## tetradymite-type Sb₂Te₂Se, Sbᵢ defect, Δμ at the growth limit of lowest defect ΔHf
r2SCAN+rVV10 with HSE06 band edges results
remark: further charges may be stable
formation energy at the VBM for charge state +3: 1.00 eV
formation energy at the VBM for charge state +2: 1.34 eV
formation energy at the VBM for charge state +1: 1.68 eV
formation energy at the VBM for charge state 0: 2.03 eV

## CuZn2AlS4 (I-42m), N on S's site, in the growth that favours it most
r2SCAN with HSE06 band edges results
remark: further charges may be stable
formation energy at the VBM for charge state 0: 2.62 eV
formation energy at the VBM for charge state -1: 3.44 eV

## Ca2ZrTiSi2O10 (P-1), Mn on Zr's site, in the growth that favours it most
r2SCAN with HSE06 band edges results
remark: further charges may be stable
formation energy at the VBM for charge state -2: 7.45 eV

## NaInSnS₄ (I-4, #82), Sn_In defect, Δμ at the growth limit of lowest defect ΔHf
r2SCAN+rVV10 with HSE06 band edges results
formation energy at the VBM for charge state +1: -1.78 eV
formation energy at the VBM for charge state -1: 2.80 eV